Simulation summary

Crystal & Space group & System & Theory & Remark & Result \\
\hline
DyRh3C & Pm-3m & - & HSE06 & - & undoped Seebeck coefficient at 300 K in the density-of-states scattering model 8 μV/K; undoped Seebeck coefficient at 600 K in the density-of-states scattering model 14 μV/K; undoped Seebeck coefficient at 900 K in the density-of-states scattering model 13 μV/K \\
monoclinic Fe2TiO5 (ferric titanate) & C2/c & calculated at 600 K & r2SCAN+U & - & phonon frequency at 50% of cumulative κ_lat (grain size 100 nm) 90 cm⁻¹; phonon frequency at 90% of cumulative κ_lat (grain size 100 nm) 316 cm⁻¹ \\
tetragonal FeNdSi & P4/nmm & - & r²SCAN & - & Im ε_inter at ħω = 3 eV 10; Im ε_inter at ħω = 5 eV 9.4 \\
CaMg14Al & Amm2 & - & r²SCAN & - & width of the hyperbolic region 0.00 eV; average interband dielectric loss factor ε″ over the 800–2500 nm band 77 \\
tetragonal CuLiO & I4/mmm & chlorine on the oxygen site & r2SCAN with HSE06 band edges & - & number of unpaired electrons per defect of charge +1 0.00; number of unpaired electrons per defect of charge 0 1; number of unpaired electrons per defect of charge -1 0.00 \\
NaCl-type tin telluride & - & - & r2SCAN+rVV10 & - & visible light transmittance of a film 200 nm thick 0.00 %; negative of the ratio of the real to the imaginary part of the permittivity at 555 nm 0.82; reflectivity at 555 nm 73 %; difference in reflectivity between polarization directions at a wavelength of 555 nm 0 points \\
orthorhombic Al2GeO4 & Ama2 & - & r2SCAN shifted to the HSE06 gap & - & refractive index along the a axis at 589 nm 1.79; refractive index along the b axis at 589 nm 1.73; c-axis refractive index at 589 nm 1.83 \\
Hf2TiSi2 & P4/mbm & (001) surface & r²SCAN & - & r2SCAN molecular adsorption energy of H2O -1.08 eV \\
(101) tetragonal BiAgF4 surface & I4_1/amd & top layer half a layer of F, then Ag, from the bulk band edges & HSE06 & - & surface ionization potential 7.5 eV \\
tetragonal Ir5Ta4P5 & I-4 & - & PBEsol & - & reciprocal of the direction-averaged inverse hole effective mass 2.378 m0 \\
orthorhombic LaTaON2 (lanthanum tantalum oxynitride) & Fmmm & (010) surface plane, top layer O, then Ta2N2, from the bulk band edges & HSE06 & - & surface EA 4.0 eV \\
orthorhombic ErTlF4 & Cmcm & - & r²SCAN & - & NN Er–F separation 2.12 angstrom; NN Tl–F separation 2.83 angstrom \\
orthorhombic NiCo2Si2 & Pmma & - & r²SCAN & - & μ0M 0.10 T; spin polarization at EF 17 % \\
monoclinic Sn2Ag3La2 & C2/m & - & r²SCAN & - & average interband dielectric loss factor ε″ over the 800–2500 nm band 27 \\
Ba6RhAs2I3 & C2/m & - & r2SCAN+rVV10 & - & average QTAIM atomic volume of Ba 30.2 Å³; average QTAIM atomic volume of Rh 39.9 Å³; average QTAIM atomic volume of As 46.3 Å³; average QTAIM atomic volume of I 54.2 Å³ \\
monoclinic Pt4Rh2W & C2/m & - & r²SCAN & - & orbital-resolved DOS at EF for W 5d (eV⁻¹ per W atom) 0.50; orbital-resolved DOS at EF for Rh 4d (eV⁻¹ per Rh atom) 0.88; orbital-resolved DOS at EF for Pt 5d (eV⁻¹ per Pt atom) 0.68 \\
WNb2Ge2Si4 & C2/m & +2% uniaxial strain along [001] & r²SCAN & - & calculated bandgap 0.0 eV \\
66.7Nb2O5–33.3TiO2 glass (mol%) & - & - & r2SCAN with HSE06's shift & a learned potential made the glass & calculated optical band gap Eg from the Tauc plot 4.109 eV \\
alpha-Al2O3 & R-3c & Fe on Al's site & HSE06 & - & E(2+/+) - E_VBM 0.58 eV; E_CBM - E(2+/+) 7.53 eV; E(+/0) - E_VBM 1.11 eV; E_CBM - E(+/0) 7.00 eV; E(0/-) - E_VBM 4.26 eV; E_CBM - E(0/-) 3.85 eV \\
hexagonal Mn6ErGe6 & P6/mmm & - & r²SCAN & - & electron occupation of the 4p subshell per germanium atom 2.9; normalized first moment of the occupied Ge 4p projected density of states about EF -3.55 eV \\
rhombohedral CdSiS3 & R-3 & fixed ZnSiS3 cell & DD-RSH-CAM & - & calculated lowest direct band-gap energy E_dir 2.583 eV \\
Cmc21 MoP2(010) on Cmcm BaCu4S3(010) & - & - & r2SCAN+rVV10 & this method failed a lab check: work of separation & ideal work of separation 0.63 J/m² \\
hexagonal LiNaB2C2 & P-6m2 & ε = +3% along [0001], all other strain components zero & MS2 & - & calculated lowest direct band-gap energy E_dir 0.946 eV \\
triclinic RbS3 & P-1 & - & r2SCAN+rVV10 & - & calculated direct gap Eg^dir 1.11 eV \\
hexagonal Cu2SrMg & P6_3/mmc & fixed MgLaCu2 cell & HISS & - & density of states N(E) averaged over approximately EF ± 0.2 eV 0.364 states/eV per atom \\
tetragonal Pd6NbMg & P4/mmm & - & HSE06 & - & density of states N(E) averaged over approximately EF ± 0.4 eV 0.267 states/eV per atom \\
orthorhombic ZrScAgSe4 & Imma & - & r2SCAN+rVV10 & - & NN Ag–Se separation 2.57 angstrom; NN Zr–Se separation 2.68 angstrom; NN Sc–Se separation 2.70 angstrom \\
rhombohedral LaBa2SbO6 & R-3 & nitrogen on the oxygen site & r2SCAN with HSE06 band edges & - & E_CBM - E(3+/2+) 5.31 eV; E(2+/0) - E_VBM 1.59 eV; E_CBM - E(2+/0) 4.26 eV; E(0/-) - E_VBM 2.30 eV; E_CBM - E(0/-) 3.56 eV \\
tetragonal Cu2YLaO2S2 & P4mm & mobile electrons & HSE06 with spin–orbit coupling & - & peak τ-scaled power factor σS²/τ at 900 K under the constraint abs(S) ≥ 100 μV K⁻¹ 24 ×10¹⁰ W/(m K² s) \\
monoclinic CrVO4 (chromium vanadate) & P2/c & - & r2SCAN+U & - & electron effective mass along a direction 9° from [001] 1.1 m0; me* along b 1.9 m0; electron effective mass m* along a direction tilted 9° from the reciprocal axis a* 2.5 m0 \\
rhombohedral CrAuS2 & R-3m & calculated at 300 K & r²SCAN & - & median mean free path of heat-carrying phonons 93 nm; median heat-carrier speed 2.9 km s⁻¹; median heat-carrier lifetime 32 ps \\
cubic Cd3HgTe4 & P-43m & tellurium antisite on the cadmium site & HSE06 & - & E(2+/+) - E_VBM 0.24 eV; E_CBM - E(2+/+) 0.88 eV; E(+/0) - E_VBM 0.39 eV; E_CBM - E(+/0) 0.73 eV \\